DFT results

With r2SCAN, we obtain for Ba6RhPd2Pt [R3] a bulk modulus of 26 GPa.